DFT results

Q: What does DFT-r2SCAN give for WMo2S6 (P3m1)?
A: The NLO coefficient d_powder is 4.45 pm/V, the max. d_SHG (all polarizations parallel) is 6.49 pm/V and the Miller's delta is 0.005 pm/V.

Q: What does DFT-PBEsol give for Ca4ZnCu5Ga2 (Amm2)?
A: The volume is 17.5 Å3/atom.

Q: What does DFT-PBEsol give for Rb3ReO4 (Imm2) (remark: doubtful)?
A: The median energy of optical excitations is 6.845 eV.

Q: What does r²SCAN+rVV10 give for Ba2AgSi (R3m)?
A: The crystal density is 4.36 g/cm^3.

Q: What does DFT-HSE06 give for Sn on Si's site next to interstitial F in diamond cubic Si (Fd-3m)?
A: The ε(+/-) − Ev is 0.71 eV and the Ec − ε(+/-) is 0.44 eV.

Q: What does DFT-r2SCAN give for Er2Mo3O10(SeO3)2·H2O (P2_1/m) (remark: 4f levels left out)?
A: The energy above the convex hull is 0.0 meV/atom and the crystal density is 5.23 g/cm^3.

Q: What does r²SCAN+rVV10 give for Ba3GdInS6 (R-3c) (T/K = 300)?
A: The heat-carrier mean free path (median) is 37 nm, the median speed of heat-carrying phonons is 2.3 km/s and the median lifetime of heat-carrying phonons is 13 ps.

Q: What does r²SCAN+rVV10 shifted to the HSE06 gap give for C9H16ClNO5 (P-1)?
A: The static refractive index n(0) is 1.67, the ε∞ is 2.80, the RI at 589 nm is 1.70, the optical anisotropy Δn in the long-wavelength limit is 0.168, the birefringence at 589 nm is 0.191 and the Abbe number is 31.